Compound; Symmetry; System; Method; Remark; Result
Ti4AuN3; P63/mmc; -; r2SCAN meta-GGA; -; ρλ product along the least favorable axis 24.6 ×10⁻¹⁶ Ω m²
NpCaSr2O6; P21/c; -; r2SCAN meta-GGA; -; "stiffness coefficient c44 60.3 GPa; stiffness coefficient c55 52.6 GPa; stiffness coefficient c66 49.3 GPa; stiffness coefficient c15 -2.1 GPa; stiffness coefficient c25 -7.4 GPa; stiffness coefficient c35 11.3 GPa"
FrMnGaF6; Imma; -; r²SCAN+U shifted to the HSE06 gap; -; "long-wavelength limit of the optical refractive index n∞ 1.50; clamped-ion dielectric permittivity ε(∞) 2.26; 589 nm refractive index 1.51; optical anisotropy Δn in the long-wavelength limit 0.004; double refraction for 589 nm light 0.004; Vd 76"
Ge3O4; Pbam; -; r2SCAN meta-GGA; -; static dielectric constant ε0 14
Sn4InPd15; P4/mmm; -; r2SCAN meta-GGA; -; "4d orbital population per Pd atom (occupied states) 9.4; centre of gravity of the occupied Pd 4d states with respect to the Fermi energy -2.59 eV; 5s orbital population per In atom (occupied states) 1.1; centre of gravity of the occupied In 5s states with respect to the Fermi energy -5.81 eV; 5p orbital population per In atom (occupied states) 1.9; centre of gravity of the occupied In 5p states with respect to the Fermi energy -3.56 eV"
SnBiBS4; P21; point defect V_Bi; r²SCAN+rVV10 with HSE06 band edges; further charges may be stable; "E(-1/+1) - E_VBM 0.66 eV; E_CBM - E(-1/+1) 1.40 eV; E(-3/-1) - E_VBM 0.93 eV; E_CBM - E(-3/-1) 1.12 eV"
ZnPtCa4; C2/c; -; r2SCAN meta-GGA; -; "zz component of the Zn electric-field-gradient tensor in its principal axis system 1.04 ×10²¹ V/m²; asymmetry parameter of the electric field gradient at Zn 0.20; Zn NQCC (absolute value) 3.06 MHz; highest nuclear quadrupole resonance frequency of zinc 0.910 MHz"
TiRu4Pt; F-43m; on the lattice of TiCo4Pt; r2SCAN meta-GGA; -; lowest zone-center optical phonon frequency (negative if imaginary) -143.4 1/cm
V2MgO5; Cmcm; P = 3 GPa; PBEsol+DMFT; -; "max. long-lived d moment (PM state) 1.012 μ_B; largest instantaneous d-electron local moment 1.591 μ_B"
Rb2BaMgF6; P21/c; -; r2SCAN meta-GGA; -; "4p orbital population per Rb atom (occupied states) 6.0; mean energy of the filled rubidium 4p states measured from the valence band edge -7.21 eV; 5p orbital population per Ba atom (occupied states) 5.9; mean energy of the filled barium 5p states measured from the valence band edge -8.50 eV; 2p orbital population per F atom (occupied states) 5.8; mean energy of the filled fluorine 2p states measured from the valence band edge -0.73 eV"
Sn(100) on CrB4(001), fit 3; -; -; r²SCAN+rVV10; -; "work of separation 2.09 J/m2; d_min (film–substrate) 2.35 Å; Φ(Sn) − Φ(CrB4) -0.715 eV"
VPb2Br6; R-3; -; r²SCAN+U+rVV10; -; "in-plane (ab) electron effective mass 0.49 m₀; electron effective mass along [001] 0.47 m₀"